Zn<sub>7</sub>Al<sub>2</sub> (P-31m) by DFT-r2SCAN -> width of the hyperbolic region 0.00 eV, average interband ε₂ between 800 and 2500 nm 73
Ag₂BeS₃SnTe (P1) by DFT-HSE06 -> ΔH<sub>f</sub> -0.4 eV per atom